DFT results

## HgSb$_2$ [#141]
r2SCAN+rVV10 results
DOS at E$_F$ with SOC: 0.35 per eV per atom

## ZrTiZn [#107]
LDA results
theoretical bandgap energy: 0.00 eV

## AgCuMgSiS$_4$ [#7]
r²SCAN results
E$_f$: -0.81 eV/atom

## AgMg$_2$InS$_4$ [#121], neutral S vacancy defect (VS), S-rich conditions
r²SCAN results
formation energy without structural relaxation: 3.96 eV
change in net magnetic moment: 0.0 Bohr magnetons

## NiPd$_2$Au [#166]
r²SCAN results
imaginary dielectric function ε$_2$ (interband only) at 3 eV: 11
imaginary dielectric function ε$_2$ (interband only) at 5 eV: 4.7

## SrAg$_3$Se$_3$ [#148]
r2SCAN+rVV10 results
reflectance at 450 nm: 20 %
reflectance at 550 nm: 13 %
reflectance at 633 nm: 9 %
reflectance at 650 nm: 8 %

## BaSr$_2$GaO$_4$F [#140], T = 600 K
r²SCAN results
50% thermal conductivity accumulation frequency: 57 1/cm
90% thermal conductivity accumulation frequency: 245 1/cm

## Rb$_2$AgF$_5$ [#123]
r²SCAN results
c$_v$ at 298 K: 0.486 kJ/(kg K)